At the TM level, FeSi2 (Fm-3m) shows a cell volume V of 151.6 Å³, a number of atoms in the cell of 12 and a volume per atom of 12.63 Å³.